Calculated properties

## CuPt-ordered In2PAs (space group R3m)
DFT-PBEsol results
cell volume V (hexagonal axes): 321.3 Å³
number of atoms in the cell: 12

## rock-salt ThN (space group Fm-3m)
DFT-r2SCAN results
cell volume V: 138.2 Å³
number of atoms in the cell: 8
volume per atom: 17.27 Å³

## CaCuAs (space group I41md, tetragonal)
DFT-PBEsol results
cell volume V: 236.6 Å³
number of atoms in the cell: 12

## Rb2TlIBr2 (space group P-3m1)
DFT-PBEsol results
cell volume V (Z = 1): 208.7 Å³
volume per atom: 34.78 Å³

## BaNiTl4 (space group Pmma)
DFT-PBE results
cell volume V (Z = 2): 338.5 Å³
volume per atom: 28.21 Å³

## In4TeSeS2 (space group P3m1, trigonal)
r2SCAN+D4 results
cell volume V (8 atoms): 237.4 Å³

## NiCu4Zn3 (space group Immm)
DFT-r2SCAN results
cell volume V (16 atoms): 191.2 Å³

## ordered In0.5Ga0.5Se (space group P-1, triclinic)
DFT-HSE06 results
cell volume V: 228.9 Å³
number of atoms in the cell: 8

## SrC2 (space group C2/c, monoclinic)
DFT-r2SCAN results
cell volume V (Z = 4): 214.3 Å³

## CsKAgSbCl6 (space group F-43m, cubic)
DFT-r2SCAN results
cell volume V (40 atoms): 1203 Å³

## Ti2WNiSi4 (space group Pm, monoclinic)
DFT-PBEsol results
cell volume V: 109.5 Å³
number of formula units Z: 1

## KHoCrO4 (space group P212121, orthorhombic)
PBE+U results
cell volume V (28 atoms): 371.8 Å³
volume per atom: 13.28 Å³

## 3C-GeC
DFT-PBEsol results
cell volume V (Z = 4): 95.06 Å³

## Tl(PF6)Ar2 (space group Fm-3m)
DFT-r2SCAN results
cell volume V (40 atoms): 742.4 Å³

## Gd2IrO6 (space group P321)
DFT-r2SCAN results
cell volume V: 375.8 Å³
number of formula units Z: 3

## MnSn2 (space group I4/mcm, tetragonal)
PBE0 results
cell volume V (12 atoms): 267.1 Å³